Task: estimate the HSE03 result for Nb6Au7 in R-3m.
Answer: cell volume V (hexagonal axes) 694.2 Å³ and number of formula units Z 3

Q: What does PBE give for Hf3NbSi8 in C222?
A: The cell volume V (24 atoms) is 380.4 Å³.